First-principles data

half-Heusler LaPdBi by r2SCAN+rVV10 -> bulk over shear modulus 2.20, longitudinal sound speed 3.73 km/s, transverse sound speed 1.98 km/s, mean sound speed 2.22 km/s, Debye temperature 219 K, minimum lattice thermal conductivity 0.47 W/(m K)
ScMgRh2 (Fm-3m) by DFT (r2SCAN) (remark: metallic, and in good metals electrons carry most of the heat) -> bulk over shear modulus 2.15, longitudinal sound speed 5.58 km/s, transverse sound speed 2.99 km/s, mean sound speed 3.34 km/s, Debye temperature 398 K, minimum lattice thermal conductivity 1.0 W/(m K)
Rh5Si3 (Pbam) by DFT (r2SCAN) (remark: metallic, and in good metals electrons carry most of the heat) -> bulk over shear modulus 2.56, longitudinal sound speed 5.81 km/s, transverse sound speed 2.94 km/s, mean sound speed 3.30 km/s, Debye temperature 415 K, minimum lattice thermal conductivity 1.2 W/(m K)
KNaTeO3·3H2O (P31c) by DFT (r2SCAN) -> bulk over shear modulus 1.69, longitudinal sound speed 4.16 km/s, transverse sound speed 2.39 km/s, mean sound speed 2.66 km/s, Debye temperature 357 K, minimum lattice thermal conductivity 1.0 W/(m K)
ScV6Sn6 (P6/mmm) by DFT (r2SCAN) (remark: metallic, and in good metals electrons carry most of the heat) -> bulk over shear modulus 1.49, longitudinal sound speed 5.69 km/s, transverse sound speed 3.39 km/s, mean sound speed 3.75 km/s, Debye temperature 425 K, minimum lattice thermal conductivity 1.0 W/(m K)
ErOs2 (P63/mmc) by DFT (r2SCAN) (remark: metallic, and in good metals electrons carry most of the heat) -> bulk over shear modulus 4.68, longitudinal sound speed 4.16 km/s, transverse sound speed 1.70 km/s, mean sound speed 1.92 km/s, Debye temperature 220 K, minimum lattice thermal conductivity 0.62 W/(m K)
Sr2MgGa3Ge4 (P-4m2) by DFT (r2SCAN) (remark: metallic, and in good metals electrons carry most of the heat) -> bulk over shear modulus 2.56, longitudinal sound speed 4.04 km/s, transverse sound speed 2.05 km/s, mean sound speed 2.29 km/s, Debye temperature 243 K, minimum lattice thermal conductivity 0.57 W/(m K)
Rh2IrGa4 (Cmmm) by DFT (r2SCAN) (remark: metallic, and in good metals electrons carry most of the heat) -> bulk over shear modulus 2.75, longitudinal sound speed 5.05 km/s, transverse sound speed 2.50 km/s, mean sound speed 2.80 km/s, Debye temperature 339 K, minimum lattice thermal conductivity 0.92 W/(m K)